Simulation summary

crystal & space group & system & theory & result \\
\hline
orthorhombic CuW₃ & No. 71 & - & DFT (PBEsol) & calculated band gap 0.00 eV \\
NiPtZn2 & I4/mmm & - & r2SCAN meta-GGA & interband ε2 (0.5 eV) 25; interband ε2 (0.75 eV) 19; interband ε2 (1 eV) 18; interband ε2 (1.25 eV) 20; interband ε2 (1.5 eV) 19; interband ε2 (2 eV) 15 \\
orthorhombic BeSeO₃·H₂O & No. 19 & Cl dopant on an O site (Cl_O), site 4a at 0.23 0.42 0.14 & r2SCAN with HSE06 band edges & zero phonon line (hole capture at charge -1) 3.50 eV; relaxation energy (hole capture at charge -1) 1.09 eV; mean phonon energy (hole capture at charge -1) 105 meV; classical barrier to nonradiative capture (hole capture at charge -1) 1.33 eV; emission peak if radiative (hole capture at charge -1) 2.41 eV; emission width at 300 K (hole capture at charge -1) 0.81 eV \\
tetragonal RaSe₃ & No. 113 & - & r2SCAN+rVV10 & field gradient Vzz (Ra) -4.06 ×10²¹ V/m²; field gradient's asymmetry (Ra) 0.00 \\
hexagonal ScTi₂B₆ & No. 191 & - & r2SCAN meta-GGA & unscreened plasma energy of free electrons 5.01 eV; least unscreened plasma energy over polarisations 4.73 eV; lowest plasmon 21.89 eV; sunlight absorbed by an opaque piece 48 %; daylight through a 10 nm film 22 %; width of hyperbolic range 0.00 eV \\
hexagonal Hg₃AsS₄Cl & No. 186 & - & optB88-vdW & volume 24.9 Å³/atom \\
VFeRhIr & I-4m2 & - & r2SCAN meta-GGA & mean Bader charge (V) 1.25 e; mean Bader charge (Fe) 0.53 e; mean Bader charge (Rh) -0.65 e; mean Bader charge (Ir) -1.13 e \\
orthorhombic Nb₂PdAu & No. 65 & - & r2SCAN meta-GGA & states at Fermi level with spin-orbit coupling 0.56 per eV per atom \\